| compound | space group | system | theory | remark | (0/2+) defect level above the top of the valence band [eV] | (0/2+) defect level below the bottom of the conduction band [eV] |
|---|---|---|---|---|---|---|
| KTaP₄O₁₃ | No. 19 | V_O center, site 4a at 0.1 0.4 0.92 | r2SCAN with HSE06 band edges | further charges may be stable | 2.42 | 3.01 |